Simulation summary

## Mg2Zn2Se3Te (R3m)
r2SCAN+rVV10 results
unit cell volume (hexagonal axes): 615.9 Å³
number of atoms in the cell: 24

## CaYSeS (R3m)
optB88-vdW results
unit cell volume (hexagonal axes, Z = 3): 280.8 Å³

## Li3TaS4 (Pmn21)
r2SCAN results
unit cell volume (16 atoms): 359.4 Å³
volume per atom: 22.46 Å³

## LiCdFeF6 (P-31c)
r2SCAN+U results
unit cell volume: 216.9 Å³
number of atoms in the cell: 18

## LaCo2Sb2 (P4/nmm)
PBE results
unit cell volume: 201.2 Å³
number of atoms in the cell: 10

## La3Pd4Si4 (Immm)
r2SCAN results
unit cell volume (22 atoms): 451.1 Å³

## LaCeTeF4 (P63mc)
r2SCAN+U results
unit cell volume: 250.7 Å³
number of atoms in the cell: 14

## CaFe4O8 (R-3m)
PET-OMat-S (machine-learned potential) results
unit cell volume (hexagonal axes): 472.8 Å³
number of formula units Z: 3
volume per atom: 12.12 Å³

## CdI2Cl (C2)
r2SCAN results
remark: doubtful: it relaxed to a cell whose proportions differ from the given one's by over 8%
unit cell volume: 656.2 Å³
number of atoms in the cell: 16
volume per atom: 41.01 Å³

## MgLiP (P4/nmm)
BEEF-vdW results
unit cell volume (Z = 2): 95.39 Å³
volume per atom: 15.90 Å³

## Au4Hf2Se5S (Pm)
PBEsol results
unit cell volume: 287.0 Å³
number of formula units Z: 1

## In3GaS4 (Cm)
r2SCAN+D3(BJ) results
unit cell volume: 402.3 Å³
number of formula units Z: 2

## Zr2Ta3Nb3O12 (P1)
PBEsol results
unit cell volume: 276.1 Å³
number of atoms in the cell: 20
volume per atom: 13.81 Å³

## Sr4N2FI (R-3m)
PET-MAD-S 1.6 (machine-learned potential) results
unit cell volume (hexagonal axes): 549.9 Å³
number of atoms in the cell: 24

## Y3BiTe3 (R3m)
PBE results
unit cell volume (hexagonal axes, 21 atoms): 742.6 Å³

## NaVMoO6 (Pc)
r2SCAN results
unit cell volume (Z = 2): 219.2 Å³